Computed values

Calculations on Cmce FeSi2(110) on P-3m1 Mg3Nb6O11(10-10) with r²SCAN+rVV10 yield a work of separation (WoS) of 2.33 J m-2, a closest atomic contact across the interface of 1.74 angstrom and an interface dipole of 1.17 eV.